r²SCAN+rVV10 predicts that Mn3SbTe3 in P63/m (remark: without LO-TO splitting) has a top optical phonon of 210 cm⁻¹.
DFT (PBEsol) predicts that ScRhNiHg in F-43m has a lowest optical phonon at the zone centre (negative if imaginary) of 137.3 cm⁻¹.
r²SCAN+rVV10 gives Rb3CeSc2S6 in C2/m a net moment of 0.1 μB per atom.
r2SCAN meta-GGA gives tetragonal Al<sub>4</sub>ZnAu<sub>3</sub>La<sub>2</sub> in P-4m2 an elastic constant (C11) of 169 GPa, an elastic constant (C12) of 44.7 GPa, an elastic constant (C13) of 78.5 GPa, an elastic constant (C33) of 144 GPa, an elastic constant (C44) of 51.3 GPa and an elastic constant (C66) of 35.7 GPa.
r²SCAN+rVV10 predicts that monoclinic BiRuY<sub>3</sub> in P2<sub>1</sub>/m has a net moment of 0.0 μB per atom.
HSE06 hybrid DFT gives B 1s core electrons in orthorhombic LiBF<sub>4</sub>·H<sub>2</sub>O in Pnna a binding energy from the valence band top of 189.76 eV.
r²SCAN+rVV10 predicts that (SiO<sub>2</sub>)<sub>0.788</sub>(Y<sub>2</sub>O<sub>3</sub>)<sub>0.164</sub>(Al<sub>2</sub>O<sub>3</sub>)<sub>0.048</sub> glass (remark: a learned potential made the glass) has a density of 3.18 g/cm³.
r2SCAN meta-GGA predicts that Y3Sc3IrGe2 in Amm2 has a field gradient Vzz (Ge) of -0.59 ×10²¹ V/m², a quadrupole coupling size (Ge) of 2.81 MHz and a highest NQR line (Ge) of 0.467 MHz.